crystal  space group  theory  result
Cs3SO4F  P-43m  r²SCAN  conventional cell volume (9 atoms) 209.2 Å³
K3NaSn3Se8  P4/nbm  r²SCAN  conventional cell volume 933.9 Å³; number of formula units Z 2
tetragonal PdNiSn4  P4/mmm, #123  r²SCAN  volume of the unit cell 128.4 Å³; number of formula units Z 1
1T-nickel ditelluride  -  rev-vdW-DF2  cell volume (3 atoms) 67.86 Å³
Hf6Re  P63/mmc  r²SCAN  unit cell volume 602.3 Å³; number of atoms in the cell 28
Na3NiF6  P21/c  r2SCAN+U  conventional cell volume 237.0 Å³; number of formula units Z 2; volume per atom 11.85 Å³
TiNbNi2  Pm  r²SCAN  unit cell volume 707.2 Å³; number of formula units Z 13; volume per atom 13.60 Å³
orthorhombic NaCaPbInSe4  Imma, #74  r²SCAN  unit cell volume 821.4 Å³; number of atoms in the cell 32; volume per atom 25.67 Å³
cubic Zr7MnCo12CuSn7  F-43m, #216  r²SCAN  unit cell volume 1818 Å³; number of formula units Z 4
triclinic NaLi5B2N4  P-1, #2  r²SCAN  unit cell volume 245.3 Å³; number of formula units Z 2
cubic dysprosium dialuminide  Fd-3m, #227  GGA-PBEsol  unit cell volume 472.9 Å³; number of atoms in the cell 24
trigonal In4NP2As  P3m1, #156  HSE  volume of the conventional unit cell (8 atoms) 188.9 Å³
tetragonal YZn3Ga4  P4/mmm, #123  r²SCAN  volume of the unit cell (Z = 1) 143.0 Å³; volume per atom 17.88 Å³
rhombohedral CrRuCo4Al2  R-3m, #166  GGA-PBEsol  conventional cell volume (hexagonal axes, 24 atoms) 279.5 Å³
tetragonal HfSiC2  P-4m2, #115  LAK  unit-cell volume (Z = 1) 53.06 Å³
hexagonal Tc2OsBe3  P6_3/mmc, #194  r²SCAN  unit-cell volume 131.9 Å³; number of formula units Z 2
tetragonal hafnia  -  PW91  volume of the unit cell (Z = 2) 67.25 Å³
trigonal Mg2Cd3HgTe6  P3m1, #156  AM05  unit cell volume (Z = 1) 413.6 Å³
tetragonal CuSn3O4  P4mm, #99  rev-vdW-DF2  cell volume V 267.0 Å³; number of atoms in the cell 16; volume per atom 16.69 Å³
tetragonal La2Rh4CoNiB2  I4/mmm, #139  r²SCAN  unit cell volume 296.4 Å³; number of formula units Z 2
orthorhombic MnPd3Zn  Cmcm, #63  r²SCAN  unit cell volume (Z = 4) 289.8 Å³
rhombohedral FrRb2Ag3As2  R-3m, #166  GGA-PBEsol  volume of the unit cell (hexagonal axes, 24 atoms) 717.8 Å³
monoclinic CaZrP2O8  C2/m, #12  SevenNet-0 (machine-learned potential)  conventional cell volume 328.8 Å³; number of atoms in the cell 24
cubic TiFeCoIn  F-43m, #216  GGA-PBEsol  unit cell volume 212.8 Å³; number of formula units Z 4